DFT results

At the HSE06+D3 level, AsSe2 (C2/m) shows a unit cell volume of 310.0 Å³ and a number of atoms in the cell of 12.